Computed values

r2SCAN predicts that Hf3Os2AuBi (space group I4/mmm) has a magnetic moment per formula unit of 0.00 μB.